Computed values

crystal & space group & system & theory & remark & result \\
\hline
Rb$_{2}$CuHgCl$_{5}$ & No. 36 & - & r2SCAN+rVV10 & - & distance to the convex hull 33 meV per atom; cohesive energy 2.90 eV/atom; ρ$_{calc}$ 4.15 g/cm^3; heat of formation with spin-orbit effects included -1.444 eV/atom \\
ScPdPt2 & P4/mmm & - & r2SCAN & - & average Bader volume per Sc atom 9.3 Å³; average Bader volume per Pd atom 16.0 Å³; average Bader volume per Pt atom 18.8 Å³ \\
FeNi3B2 & Fmm2 & - & r2SCAN & - & absorptive part of the interband relative permittivity at 0.5 eV 70; absorptive part of the interband relative permittivity at 0.75 eV 47; absorptive part of the interband relative permittivity at 1 eV 34; absorptive part of the interband relative permittivity at 1.25 eV 27; absorptive part of the interband relative permittivity at 1.5 eV 26; absorptive part of the interband relative permittivity at 2 eV 22 \\
Rb$_{2}$WS$_{4}$ & No. 62 & - & r2SCAN+rVV10 & - & cohesive energy with SOC 4.29 eV/atom \\
Gd$_{8}$Rh$_{5}$C$_{12}$ & No. 12 & - & r2SCAN & - & enthalpy of formation -0.5 eV/atom \\
Y$_{2}$PdAu & No. 11 & - & r2SCAN & - & volume per atom 23 A^3/atom \\
YPSe2S2 & P-1 & - & r2SCAN+rVV10 & - & average partial charge on yttrium by Bader partitioning 1.99 e; average partial charge on phosphorus by Bader partitioning 1.09 e; average partial charge on selenium by Bader partitioning -0.65 e; average partial charge on sulfur by Bader partitioning -0.89 e \\
Ta$_{3}$Ni$_{4}$Si$_{4}$ & No. 71 & - & r2SCAN & - & principal component of the electric field gradient at the nickel site 2.34 ×10²¹ V/m²; asymmetry parameter η of the Ni EFG tensor 0.66; magnitude of C$_{Q}$(Ni) 9.15 MHz; highest-frequency Ni NQR line 4.89 MHz \\
FrIrO$_{3}$ & No. 194 & - & r2SCAN & - & orbital-resolved DOS at E$_{F}$ for Ir 5d (eV⁻¹ per Ir atom) 1.13; orbital-resolved DOS at E$_{F}$ for O 2p (eV⁻¹ per O atom) 0.38 \\
TiN (100) [Fm$\bar{3}$m] deposited on SrZrO$_{3}$ (010) [Pnma] & - & - & r2SCAN+rVV10 & this method failed a lab check: work of separation & interface separation energy 2.31 J/m2 \\
Bi2Cu2O2TeSe & P4mm & - & r2SCAN shifted to the HSE06 gap & - & calculated offset of the absorption onset above the band gap 0.40 eV; direct optical absorption onset E$_{onset}$ at 10 μm⁻¹ 1.84 eV; direct-transition absorption coefficient α(589 nm) 28 per μm; η$_{max}$ of an ideal 0.5 μm thick solar cell (direct transitions only) 12.1 % \\
wurtzite GaN & - & complex of hydrogen at an interstitial site and a gallium-site vacancy (H$_\text{i}$–V$_\text{Ga}$) & HSE06 & - & magnetic moment (q = -1) 1 Bohr magnetons; magnetic moment (q = -2) 0 Bohr magnetons \\
YB$_{3}$O$_{6}$ & No. 72 & chlorine on the oxygen site (Cl$_\text{O}$), on the 8j site with fractional coordinates 0.07, 0.16, 0 & DD-RSH-CAM & - & (+/-) charge transition level above the VBM 6.46 eV; (+/-) charge transition level below the CBM 2.68 eV \\
CuGaSeS & No. 24 & - & r2SCAN & - & Fröhlich polaron constant α of conduction electrons 0.192; binding energy of the electron polaron 6.8 meV; electron-polaron mass m$_{pol}$ 0.13 m_0; Fröhlich polaron coupling constant for holes 0.408; hole polaron binding energy 14 meV; mean longitudinal optical phonon energy 35 meV \\
PdPt3S4 & Fmmm & - & r2SCAN & - & bulk elastic modulus 135 GPa \\
W$_{2}$Se$_{3}$S & No. 187 & sulfur-site vacancy (V$_\text{S}$) & r2SCAN+rVV10 with HSE06 band edges & - & unpaired-spin count for q = 0 0.00; unpaired-spin count for q = -1 1 \\